Simulation summary

Formula & Space group & Case & Method & Volume [Å³ per atom] \\
\hline
Th5CdAs2Se2 & R-3m, no. 166 & - & r2SCAN+rVV10 & 27.4 \\
NiRhPtSn & F-43m, no. 216 & - & r²SCAN & 14.9 \\
Ag2AlGaS4 & P2221, no. 17 & 2/2 superlattice & HSE06 & 21.5 \\
CuAgHgI4 & I-4, no. 82 & - & HISS & 36.3 \\